In4AsP3 [P-43m]
functional: MACE-MPA-0 (machine-learned potential)
unit-cell volume: 218.9 Å³
number of formula units Z: 1
volume per atom: 27.37 Å³

W2SSe3 [P-6m2]
functional: PBE+D3(BJ)
unit-cell volume: 230.5 Å³
number of atoms in the cell: 12